Calculations on BiCdSe₂Cl (No. 12) with r2SCAN+rVV10 yield an E_f of -0.78 eV atom⁻¹.
Calculations on Cd₂MnUO₆ (No. 146) with r2SCAN+U yield an E_f of -2.31 eV atom⁻¹.
With DFT (r2SCAN), we obtain for BaHg2Tl2 (P42/mnm) an E_f of -0.39 eV atom⁻¹.
With DFT (r2SCAN), we obtain for SrCaAl4 (F-43m) an E_f of -0.31 eV atom⁻¹.
With TPSS, we obtain for Pb₄C₂SnGe (No. 156) (superlattice, 1/1 stacking) (remark: doubtful: it includes the strain energy of another functional's geometry) an E_f of 0.91 eV atom⁻¹.
With DFT (r2SCAN), we obtain for PtCdIn (No. 129) an E_f of -0.46 eV atom⁻¹.
Calculations on CrCoSi (No. 156) with DFT-PBEsol yield an E_f of -0.40 eV atom⁻¹.
Calculations on InGa₂Al₃P₆ (No. 8) with SevenNet-l3i5 (machine-learned potential) yield an E_f of -0.50 eV atom⁻¹.
Calculations on LaNi₄Ga (No. 187) with DFT (r2SCAN) yield an E_f of -0.37 eV atom⁻¹.
With DFT-PBEsol, we obtain for Ca3TlCd2 (P-3m1) an E_f of -0.42 eV atom⁻¹.
Calculations on Mn₃Se₂Br₂ (No. 74) with r2SCAN+rVV10 yield an E_f of -0.97 eV atom⁻¹.
With DFT (r2SCAN), we obtain for Cs₂Li₂Zn₃Se₅ (No. 8) an E_f of -1.14 eV atom⁻¹.
Calculations on Th₃U₂Sb₄ (No. 193) with r2SCAN+rVV10 yield an E_f of -0.80 eV atom⁻¹.
With DFT-PBE, we obtain for hexagonal ZrO (P-62m) an E_f of -2.65 eV atom⁻¹.
Calculations on VCo₂Zn (No. 225) with DFT-PBE yield an E_f of -0.16 eV atom⁻¹.
Calculations on LiAgFeF₆ (No. 5) with r2SCAN+U yield an E_f of -2.25 eV atom⁻¹.
With r2SCAN+U, we obtain for MnFe2GeO6 (R3) an E_f of -1.82 eV atom⁻¹.
Calculations on Mn₂ScMoO₆ (No. 1) with r2SCAN+U yield an E_f of -2.49 eV atom⁻¹.
Calculations on Ni3GaTe2 (P63/mmc) with r2SCAN+rVV10 yield an E_f of -0.31 eV atom⁻¹.
With r2SCAN+rVV10, we obtain for Ca4BiTe2I (Cmmm) an E_f of -1.63 eV atom⁻¹.
Calculations on V₅P₃N (No. 193) (spin-unpolarized) with DFT (r2SCAN) yield an E_f of -0.93 eV atom⁻¹.
Calculations on Sc(OH)₃ (No. 148) with r2SCAN+rVV10 yield an E_f of -2.10 eV atom⁻¹. Experimentally, Sc(OH)3 (Im-3) has a formation enthalpy of -1363.6 kJ/mol (298 K).
With DFT (r2SCAN), we obtain for ZrOsP (No. 62) an E_f of -1.03 eV atom⁻¹.
Calculations on RbFeBeAs2 (Pmmn) with r2SCAN+rVV10 yield an E_f of -0.39 eV atom⁻¹.